[r2SCAN] IrLa8Rh2Ru (P2/m, #10): unit cell volume (12 atoms) = 394.7 Å³
[MACE-MPA-0 (machine-learned potential)] Sc3InO6 (R-3): unit cell volume (hexagonal axes) = 756.6 Å³, number of formula units Z = 6
[rev-vdW-DF2] BN (P-6m2): unit cell volume = 11.81 Å³, number of atoms in the cell = 2
[r2SCAN] PtTeY4 (Pnma, #62): unit cell volume = 645.4 Å³, number of formula units Z = 4